DFT results

At the r2SCAN+rVV10 with HSE06 band edges level, interstitial O in Te2SO7 [Pmn21] (in the growth that favours it most) (remark: further charges may be stable) shows an energy of defect formation with the Fermi level at the gap centre of 1.60 eV. At the r²SCAN level, monoclinic Cd3TeO6 shows an electron effective mass m* of 0.22 mₑ.